First-principles data

P substituting for Te (site 1 of 5) in MgCd5SeTe5 in Pm (1 in 10) was studied in DFT-LDA (remark: doubtful: it includes the strain energy of another functional's geometry), where its substitution energy equals 1.39 eV.